Cu4AgIn in F-43m by r2SCAN meta-GGA -> energy of formation 0.01 eV/atom
magnesium monosulfide in R3m, N_S defect, 3a site (0, 0, 0.08), most favorable growth conditions for the defect by r²SCAN with HSE06 band edges -> formation energy with Fermi level at valence band top (charge 0) 2.44 eV, formation energy with Fermi level at valence band top (charge -1) 3.81 eV
Y2Pd5Ge2 in P4/mmm by r2SCAN meta-GGA -> density 8.918 g/cm³, mean distance to the nearest neighbour 2.637 Å, lattice constant a 4.181 Å, lattice constant c 9.109 Å, mean distance from Ge to its 5 nearest neighbours 2.457 Å
Rb3TlO2 in Pmmn by HSE06 hybrid DFT -> calculated band gap 1.63 eV
C10H18Cl3EuN2O5 in P-1 by r²SCAN+rVV10 -> electrons per atom (filled shells, N 2p) 3.6, band centre from the valence band top (filled shells, N 2p) -3.82 eV, electrons per atom (filled shells, H 1s) 0.5, band centre from the valence band top (filled shells, H 1s) -6.06 eV, electrons per atom (filled shells, Eu 5d) 1.2, band centre from the valence band top (filled shells, Eu 5d) -2.86 eV
BaMg2Sb2(10-11) (P-3m1)/BiFeO3(11-20) (R3c) interface by r²SCAN+rVV10 -> work of separation 1.14 J/m², shortest distance across 1.94 Å, interface dipole 0.229 eV
MnCrGeO6 in P4_2nm, temp. 600 K by r²SCAN+U -> median free path (heat carriers) 22 nm, median speed (heat carriers) 4.6 km/s, median lifetime (heat carriers) 4.2 ps
Ni2FeSbO6 in Pna2_1, (001) slab by r²SCAN+U -> surface energy 0.96 J/m2
SrLa3O4Se3 in Amm2 by r2SCAN meta-GGA -> volume 21.6 Å³/atom
Ba4SrU3O12 in C2 by r²SCAN+U -> mean Bader basin volume (Ba) 24.8 Å³, mean Bader basin volume (Sr) 15.8 Å³, mean Bader basin volume (U) 15.8 Å³, mean Bader basin volume (O) 15.5 Å³
inverse perovskite Lu3InN by r2SCAN meta-GGA -> electron phonon coupling lambda 0.22, three lowest branches share of lambda 16 %, superconducting temperature 0.00 K, superconducting temperature anisotropic 0.00 K, Sommerfeld coefficient with phonon enhancement 5.3 mJ/(K² mol of formula units), states of both spins at Fermi level 0.37 per eV per atom
SrRh2P2 in P3_221 by r2SCAN meta-GGA -> mean Bader charge (Sr) 1.43 e, mean Bader charge (Rh) -0.31 e, mean Bader charge (P) -0.40 e
Sr3Al2Sn2 in Immm by PBEsol+SOC -> phonon energy below which half of the resistivity at 77 K lies 11 meV
stannite Cu2CdGeTe4 by r²SCAN+SOC (remark: The undoped crystal's own electrons and holes change the coefficient by 10 μV/K or more up to 10¹⁹ per cm³ at 300 K, up to 10²⁰ at 600 K and up to 10²⁰ at 900 K, and the second set's often at heavier doping and lower temperature too. Those values, of which some even have their sign reversed, hang on the gap, and on giving electrons and holes the same relaxation time. r2SCAN usually makes a gap too narrow. HSE06 gives these bands a gap of 0.48 eV) -> undoped conductivity over relaxation time (a, 300 K) 0.91 ×10¹⁸ per Ω m s, undoped conductivity over relaxation time (a, 600 K) 2.9 ×10¹⁸ per Ω m s, undoped conductivity over relaxation time (a, 900 K) 5.5 ×10¹⁸ per Ω m s, undoped conductivity over relaxation time (c, 300 K) 0.87 ×10¹⁸ per Ω m s, undoped conductivity over relaxation time (c, 600 K) 2.7 ×10¹⁸ per Ω m s, undoped conductivity over relaxation time (c, 900 K) 4.9 ×10¹⁸ per Ω m s
amorphous Si0.66Mg0.34O1.66 by r²SCAN with HSE06's shift (remark: a learned potential made the glass) -> calculated Tauc gap 6.272 eV, refractive index at 633 nm 1.543
BaPd(SO4)2 in C2/m by r2SCAN meta-GGA (remark: without LO-TO splitting) -> top optical phonon 1244 cm-1
Cu7MgGe8O24 in P2/m by r2SCAN meta-GGA -> calculated band gap 1.71 eV
FePdCu in C2/m by r2SCAN meta-GGA -> field gradient Vzz (Cu) -2.02 ×10²¹ V/m², field gradient's asymmetry (Cu) 0.20, quadrupole coupling size (Cu) 10.7 MHz, highest NQR line (Cu) 5.40 MHz
CaAu4Cd2 in I4/mmm by r2SCAN meta-GGA -> field gradient Vzz (Ca) 0.47 ×10²¹ V/m², field gradient's asymmetry (Ca) 0.00, quadrupole coupling size (Ca) 0.466 MHz, highest NQR line (Ca) 0.100 MHz, field gradient's asymmetry (Cd) 0.00
CaCu3Ga2Ta2O12 in Pn-3 by r²SCAN+U -> mean Bader basin volume (Ca) 11.1 Å³, mean Bader basin volume (Cu) 9.7 Å³, mean Bader basin volume (Ga) 6.8 Å³, mean Bader basin volume (Ta) 8.8 Å³, mean Bader basin volume (O) 11.4 Å³
MgZn2CrN4 in Pmn2_1, temp. 600 K by r2SCAN meta-GGA -> frequency below which heat is carried in 100 nm grains (50%) 82 cm-1, frequency below which heat is carried in 100 nm grains (90%) 208 cm-1
NaCdAs in Pnma by HSE06+SOC -> undoped Seebeck coefficient with scattering by density of states (300 K) -207 μV/K, undoped Seebeck coefficient with scattering by density of states (600 K) -96 μV/K, undoped Seebeck coefficient with scattering by density of states (900 K) -69 μV/K
MnAmS3 in Pnma by r2SCAN meta-GGA -> electrons per atom (filled shells, Mn 3d) 5.2, band centre from the Fermi level (filled shells, Mn 3d) -3.68 eV, electrons per atom (filled shells, Am 6d) 1.9, electrons per atom (filled shells, Am 5f) 6.5, band centre from the Fermi level (filled shells, Am 5f) -0.60 eV, electrons per atom (filled shells, S 3p) 4.6
Ba2BiNbO6 in C2/m by MACE-MPA-0+D3(BJ) (machine-learned potential) -> energy of formation -2.66 eV/atom